Simulation summary

Crystal; Space group; Method; Result
Sr2Pd6SnAs; R-3m; r2SCAN meta-GGA; "ΔE_hull 87 meV/atom; E_coh per atom 4.07 eV atom⁻¹; density of states at the Fermi level 0.42 per eV per atom; Sommerfeld parameter γ from the bare DOS at E_F 9.8 mJ/(mol K²); density 7.49 g/cc; formation energy with SOC -0.635 eV atom⁻¹"
PdAg12Au3; P4/mmm; r2SCAN meta-GGA; "ΔE_hull 2 meV/atom; E_coh per atom 3.11 eV atom⁻¹; density of states at the Fermi level 0.25 per eV per atom; Sommerfeld parameter γ from the bare DOS at E_F 9.3 mJ/(mol K²); density 12.07 g/cc; formation energy with SOC -0.062 eV atom⁻¹"
Y2Ni3Al9; C2/c; r2SCAN meta-GGA; "ΔE_hull 14 meV/atom; E_coh per atom 4.48 eV atom⁻¹; density of states at the Fermi level 0.43 per eV per atom; Sommerfeld parameter γ from the bare DOS at E_F 14.1 mJ/(mol K²); density 4.50 g/cc"
ScTiCu4Zn2; P4/mmm; r2SCAN meta-GGA; "ΔE_hull 11 meV/atom; E_coh per atom 3.63 eV atom⁻¹; density of states at the Fermi level 0.49 per eV per atom; Sommerfeld parameter γ from the bare DOS at E_F 9.28 mJ/(mol K²); density 7.23 g/cc"
LaRu2SiC; Cmcm; r2SCAN meta-GGA; "ΔE_hull 0.0 meV/atom; E_coh per atom 6.37 eV atom⁻¹; density of states at the Fermi level 0.52 per eV per atom; Sommerfeld parameter γ from the bare DOS at E_F 6.15 mJ/(mol K²); density 7.88 g/cc"
NbVMn; Amm2; r2SCAN meta-GGA; "ΔE_hull 82 meV/atom; E_coh per atom 4.84 eV atom⁻¹; density of states at the Fermi level 0.79 per eV per atom; Sommerfeld parameter γ from the bare DOS at E_F 5.61 mJ/(mol K²); density 7.54 g/cc"
Y2Ga2Se; R-3m; r2SCAN meta-GGA; "ΔE_hull 0.0 meV/atom; E_coh per atom 4.63 eV atom⁻¹; density of states at the Fermi level 0.20 per eV per atom; Sommerfeld parameter γ from the bare DOS at E_F 2.35 mJ/(mol K²); density 5.89 g/cc"
Li2PaTiSe4; P2/m; r2SCAN meta-GGA; "ΔE_hull 0.0 meV/atom; E_coh per atom 4.53 eV atom⁻¹; density of states at the Fermi level 0.04 per eV per atom; Sommerfeld parameter γ from the bare DOS at E_F 0.72 mJ/(mol K²); density 5.88 g/cc; formation energy with SOC -1.491 eV atom⁻¹"
SrRh2B2; I4/mmm; r2SCAN meta-GGA; "ΔE_hull 32 meV/atom; E_coh per atom 5.63 eV atom⁻¹; density of states at the Fermi level 0.13 per eV per atom; Sommerfeld parameter γ from the bare DOS at E_F 1.50 mJ/(mol K²); density 6.53 g/cc"
SrRu2Sb2; I4/mmm; r2SCAN meta-GGA; "ΔE_hull 48 meV/atom; E_coh per atom 4.40 eV atom⁻¹; density of states at the Fermi level 0.31 per eV per atom; Sommerfeld parameter γ from the bare DOS at E_F 3.60 mJ/(mol K²); density 7.81 g/cc; formation energy with SOC -0.501 eV atom⁻¹"
SrCoN; P42/mmc; r2SCAN meta-GGA; "ΔE_hull 10 meV/atom; E_coh per atom 4.35 eV atom⁻¹; density of states at the Fermi level 0.06 per eV per atom; Sommerfeld parameter γ from the bare DOS at E_F 0.39 mJ/(mol K²); density 5.26 g/cc"
SrHfPt2Al; I-4m2; r2SCAN meta-GGA; "ΔE_hull 68 meV/atom; E_coh per atom 5.62 eV atom⁻¹; density of states at the Fermi level 0.72 per eV per atom; Sommerfeld parameter γ from the bare DOS at E_F 8.50 mJ/(mol K²); density 10.53 g/cc; formation energy with SOC -0.990 eV atom⁻¹"
IrGaB; Cmcm; r2SCAN meta-GGA; "ΔE_hull 85 meV/atom; E_coh per atom 5.66 eV atom⁻¹; density of states at the Fermi level 0.28 per eV per atom; Sommerfeld parameter γ from the bare DOS at E_F 2.01 mJ/(mol K²); density 12.01 g/cc; formation energy with SOC -0.264 eV atom⁻¹"
MgZn2In; P4/mmm; r2SCAN meta-GGA; "ΔE_hull 115 meV/atom; E_coh per atom 1.77 eV atom⁻¹; density of states at the Fermi level 0.30 per eV per atom; Sommerfeld parameter γ from the bare DOS at E_F 2.80 mJ/(mol K²); density 6.11 g/cc"
CoIr2; Cm; r2SCAN meta-GGA; "ΔE_hull 17 meV/atom; E_coh per atom 6.31 eV atom⁻¹; density of states at the Fermi level 0.83 per eV per atom; Sommerfeld parameter γ from the bare DOS at E_F 5.88 mJ/(mol K²); density 18.37 g/cc; formation energy with SOC 0.012 eV atom⁻¹"
Y3Co2Ge4; C2/m; r2SCAN meta-GGA; "ΔE_hull 19 meV/atom; E_coh per atom 4.87 eV atom⁻¹; density of states at the Fermi level 0.46 per eV per atom; Sommerfeld parameter γ from the bare DOS at E_F 9.81 mJ/(mol K²); density 6.62 g/cc"